{"formula": "ScGaN2", "sg": "P3m1", "xc": "PBE", "unit cell volume [Å³]": 53.27, "number of formula units Z": 1}
{"formula": "W4MoCAs4", "sg": "P3m1, no. 156", "xc": "PBEsol", "unit cell volume (Z = 1) [Å³]": 146.5}